| crystal | symmetry | method | result |
|---|---|---|---|
| Ge1 I2 N2 | C2/m, monoclinic | r2SCAN+rVV10 | in-plane electron effective mass 0.27 m₀; electron DOS mass mde 0.81 m₀; NC (300 K) 1.8e+19 cm^-3; gap to the next-higher conduction band 0.33 eV; hole effective mass 1.3 m₀; in-plane hole effective mass m*h,∥ 0.87 m₀ |
| Mn1 O8 Tc2 | C2/m, monoclinic | r2SCAN+rVV10 | in-plane electron effective mass 1.3 m₀; electron DOS mass mde 1.7 m₀; NC (300 K) 5.7e+19 cm^-3; energy offset of the next same-spin conduction band 0.10 eV; hole effective mass 12 m₀; in-plane hole effective mass m*h,∥ 8.1 m₀ |
| Se2 V1 | Cmce, orthorhombic | r2SCAN+rVV10 | in-plane electron effective mass 0.86 m₀; electron DOS mass mde 4.5 m₀; NC (300 K) 2.4e+20 cm^-3; energy offset of the next same-spin conduction band 0.00 eV; hole effective mass 1.7 m₀; in-plane hole effective mass m*h,∥ 1.9 m₀ |
| LiAgThSe3 | Cmcm | r2SCAN+rVV10 | in-plane electron effective mass 1.2 m₀; electron DOS mass mde 1.2 m₀; NC (300 K) 3.3e+19 cm^-3; gap to the next-higher conduction band 0.00 eV; hole effective mass 0.76 m₀; in-plane hole effective mass m*h,∥ 2.0 m₀ |
| C17H10AgF5N4O2 | P-1 | r2SCAN+rVV10 | in-plane electron effective mass 2.9 m₀; electron DOS mass mde 3.7 m₀; NC (300 K) 1.8e+20 cm^-3; gap to the next-higher conduction band 0.22 eV; valence-band density-of-states effective mass 14 m₀; effective density of states for holes at T = 300 K 1.3e+21 cm^-3 |
| I6 Mn1 Pa1 | C2/m, monoclinic | r2SCAN+U+rVV10 | in-plane electron effective mass 4.8 m₀; electron DOS mass mde 5.3 m₀; NC (300 K) 3e+20 cm^-3; energy offset of the next same-spin conduction band 0.00 eV; energy offset to the CBM of the other spin channel 0.47 eV; valence-band density-of-states effective mass 22 m₀ |
| Br1 Gd1 Se1 | Pmmn, orthorhombic | r2SCAN+rVV10 | in-plane electron effective mass 4.0 m₀; electron DOS mass mde 8.6 m₀; NC (300 K) 6.3e+20 cm^-3; energy offset of the next same-spin conduction band 0.00 eV; hole effective mass 0.63 m₀; in-plane hole effective mass m*h,∥ 0.42 m₀ |
| Cs1 H4 N1 O1 | C2/m, monoclinic | r2SCAN+rVV10 | in-plane electron effective mass 0.48 m₀; electron DOS mass mde 0.45 m₀; NC (300 K) 7.5e+18 cm^-3; gap to the next-higher conduction band 1.94 eV; hole effective mass 10 m₀; in-plane hole effective mass m*h,∥ 9.6 m₀ |
| Al1 Se1 | C2/m, monoclinic | r2SCAN+rVV10 | in-plane electron effective mass 0.80 m₀; electron DOS mass mde 2.1 m₀; NC (300 K) 7.4e+19 cm^-3; gap to the next-higher conduction band 0.03 eV; hole effective mass 1.2 m₀; in-plane hole effective mass m*h,∥ 1.7 m₀ |
| S3 Sc1 Sn1 Tl1 | Cmcm, orthorhombic | r2SCAN+rVV10 | in-plane electron effective mass 0.60 m₀; electron DOS mass mde 2.6 m₀; NC (300 K) 1.1e+20 cm^-3; gap to the next-higher conduction band 0.00 eV; hole effective mass 0.91 m₀; in-plane hole effective mass m*h,∥ 0.66 m₀ |
| S12 Sn5 Ti3 | Pm, monoclinic | r2SCAN+rVV10 | in-plane electron effective mass 0.91 m₀; electron DOS mass mde 2.3 m₀; NC (300 K) 9e+19 cm^-3; gap to the next-higher conduction band 0.01 eV; hole effective mass 0.77 m₀; in-plane hole effective mass m*h,∥ 1.1 m₀ |
| As2 Ca1 F20 Xe4 | P2_1, monoclinic | r2SCAN+rVV10 | in-plane electron effective mass 1.9 m₀; electron DOS mass mde 2.3 m₀; NC (300 K) 8.9e+19 cm^-3; gap to the next-higher conduction band 0.00 eV; hole effective mass 47 m₀; valence-band density-of-states effective mass 18 m₀ |
| Ag1 H1 I1 | C2/m, monoclinic | r2SCAN+rVV10 | in-plane electron effective mass 0.46 m₀; electron DOS mass mde 0.73 m₀; NC (300 K) 1.6e+19 cm^-3; gap to the next-higher conduction band 1.21 eV; hole effective mass 2.4 m₀; in-plane hole effective mass m*h,∥ 1.6 m₀ |
| Cr1 Cu1 P2 Se6 | C2, monoclinic | r2SCAN+rVV10 | in-plane electron effective mass 1.4 m₀; electron DOS mass mde 1.6 m₀; NC (300 K) 5.2e+19 cm^-3; energy offset of the next same-spin conduction band 0.18 eV; energy offset to the CBM of the other spin channel 0.27 eV; hole effective mass 1.2 m₀ |
| I6 Pb2 Sr1 | C2/m, monoclinic | r2SCAN+rVV10 | in-plane electron effective mass 0.43 m₀; electron DOS mass mde 1.3 m₀; NC (300 K) 3.9e+19 cm^-3; gap to the next-higher conduction band 0.17 eV; hole effective mass 1.9 m₀; in-plane hole effective mass m*h,∥ 2.1 m₀ |
| O9 Se3 W1 | Cc, monoclinic | r2SCAN+rVV10 | in-plane electron effective mass 2.0 m₀; electron DOS mass mde 2.6 m₀; NC (300 K) 1e+20 cm^-3; gap to the next-higher conduction band 0.40 eV; hole effective mass 9.4 m₀; in-plane hole effective mass m*h,∥ 17 m₀ |